We ran r2SCAN on YMg2Ir in #63 and found that its Fermi-level DOS including spin-orbit effects is 0.56 per eV per atom and its cohesive energy including spin-orbit coupling is 3.97 eV/atom.
We ran r2SCAN on Y4NiBi in P21/m and found that its Fermi-level DOS including spin-orbit effects is 0.60 per eV per atom.
We ran r2SCAN+U+rVV10 on YbFe(OH)2Cl2 in #8 and found that its Fermi-level DOS including spin-orbit effects is 0.93 per eV per atom.
We ran r2SCAN+rVV10 on La2MgBi in #123 and found that its Fermi-level DOS including spin-orbit effects is 0.22 per eV per atom.
When Y2Ta4Al3N3 in #15 is calculated with r2SCAN, the Fermi-level DOS including spin-orbit effects is 0.41 per eV per atom and the cohesive energy including spin-orbit coupling is 6.22 eV/atom.
When Y8As3PTe4 in R-3m is calculated with r2SCAN+rVV10, the Fermi-level DOS including spin-orbit effects is 0.40 per eV per atom.
When Sc6AuP2Se3 in #12 is calculated with r2SCAN, the Fermi-level DOS including spin-orbit effects is 0.45 per eV per atom.
We ran r2SCAN on SrAg2GaSn in Imm2 and found that its Fermi-level DOS including spin-orbit effects is 0.49 per eV per atom.
When Hf4NbC4 in #87 is calculated with r2SCAN, the Fermi-level DOS including spin-orbit effects is 0.46 per eV per atom and the cohesive energy including spin-orbit coupling is 7.67 eV/atom.
We ran r2SCAN on FeRhPt4 in P-1 and found that its Fermi-level DOS including spin-orbit effects is 0.87 per eV per atom and its cohesive energy including spin-orbit coupling is 5.21 eV/atom.
We ran r2SCAN+rVV10 on RbAuSb in Imma and found that its Fermi-level DOS including spin-orbit effects is 0.06 per eV per atom.
We ran r2SCAN on Th2OsInPb in #11 and found that its Fermi-level DOS including spin-orbit effects is 0.58 per eV per atom.
We ran r2SCAN+U on Sr2CuAtO6 in I4/m and found that its Fermi-level DOS including spin-orbit effects is 0.03 per eV per atom.
We ran r2SCAN on Ca2Ir12P7 in #147 and found that its Fermi-level DOS including spin-orbit effects is 0.48 per eV per atom and its cohesive energy including spin-orbit coupling is 5.62 eV/atom.
We ran r2SCAN on CuAgAu2 in #139 and found that its Fermi-level DOS including spin-orbit effects is 0.26 per eV per atom.
We ran r2SCAN+rVV10 on TiTa2Te4Se2 in #156 and found that its Fermi-level DOS including spin-orbit effects is 0.56 per eV per atom.
When Zr3Ru2Au in #123 is calculated with r2SCAN, the Fermi-level DOS including spin-orbit effects is 0.57 per eV per atom.
When HfTi3Ta in #2 is calculated with r2SCAN, the Fermi-level DOS including spin-orbit effects is 1.00 per eV per atom and the cohesive energy including spin-orbit coupling is 5.42 eV/atom.
We ran r2SCAN on YSc2SnN in #123 and found that its Fermi-level DOS including spin-orbit effects is 0.68 per eV per atom.
We ran r2SCAN+rVV10 on Ba2In2Bi5 in P4/mmm and found that its Fermi-level DOS including spin-orbit effects is 0.64 per eV per atom.
We ran r2SCAN on Hf3Fe2Ag in #123 and found that its Fermi-level DOS including spin-orbit effects is 0.56 per eV per atom.
We ran r2SCAN+rVV10 on AgGe5Te6 in C2/m and found that its Fermi-level DOS including spin-orbit effects is 0.40 per eV per atom.
We ran r2SCAN on Ni6CuSn in #187 and found that its Fermi-level DOS including spin-orbit effects is 1.00 per eV per atom.
We ran r2SCAN on La2MnIr3Ge4 in #115 and found that its Fermi-level DOS including spin-orbit effects is 0.56 per eV per atom.
When Ca12Ag6Sn in #204 is calculated with r2SCAN, the Fermi-level DOS including spin-orbit effects is 0.73 per eV per atom.
We ran r2SCAN on Hf3B2Bi in #194 and found that its Fermi-level DOS including spin-orbit effects is 0.28 per eV per atom.
We ran r2SCAN on Hf2SiP3 in #115 and found that its Fermi-level DOS including spin-orbit effects is 0.25 per eV per atom and its cohesive energy including spin-orbit coupling is 5.41 eV/atom.
We ran r2SCAN on HfNiAl in #189 and found that its Fermi-level DOS including spin-orbit effects is 0.31 per eV per atom and its cohesive energy including spin-orbit coupling is 5.40 eV/atom.
When V2PdPt9 in P4/mmm is calculated with r2SCAN, the Fermi-level DOS including spin-orbit effects is 0.96 per eV per atom.
When Mg3IrAl3Ge2 in #189 is calculated with r2SCAN, the Fermi-level DOS including spin-orbit effects is 0.41 per eV per atom.
When Sn2TeSe in R3m is calculated with r2SCAN+rVV10, the Fermi-level DOS including spin-orbit effects is 0.06 per eV per atom.
We ran r2SCAN on Li3NdSb2 in #164 and found that its Fermi-level DOS including spin-orbit effects is 0.03 per eV per atom.